DFT results

| compound | space group | theory | result |
|---|---|---|---|
| BaNi₂In₈O₁₅ | Cmc2₁, no. 36 | r2SCAN+U | unit cell volume (Z = 4) 1354 Å³ |
| Hf₅NbC₆ | C2/m, no. 12 | r²SCAN | cell volume (24 atoms) 294.0 Å³; volume per atom 12.25 Å³ |
| CoNi3 | Pmma | r²SCAN | unit-cell volume 84.56 Å³; number of atoms in the cell 8; volume per atom 10.57 Å³ |
| HfF₂Br₂ | Cmmm, no. 65 | PBE+D3(BJ) | volume of the conventional unit cell 282.2 Å³; number of atoms in the cell 10 |
| PdSnS₄ | C2/m, no. 12 | r2SCAN+rVV10 | conventional cell volume 247.5 Å³; number of atoms in the cell 12 |
| FrLiCdS₂ | I4̄m2, no. 119 | r2SCAN+rVV10 | volume of the conventional unit cell (Z = 2) 259.3 Å³; volume per atom 25.93 Å³ |
| Sc5CN4 | I4/m | GGA-PBEsol | cell volume 228.6 Å³; number of atoms in the cell 20 |
| YSeO | Cmce, no. 64 | ωB97X | unit cell volume 442.4 Å³; number of atoms in the cell 24 |
| FeVSiO₅ | C2/c, no. 15 | r²SCAN | unit cell volume (32 atoms) 356.2 Å³ |
| CaAg₉Bi₂ | R3̄m, no. 166 | r²SCAN | unit cell volume (hexagonal axes) 760.7 Å³; number of atoms in the cell 36 |
| spinel MgIn2O4 | Fd-3m | DFT-LDA | conventional cell volume (56 atoms) 694.9 Å³ |
| α-LiGaO₂ | R3̄m, no. 166 | GGA-PBEsol | unit cell volume (hexagonal axes, 12 atoms) 106.3 Å³ |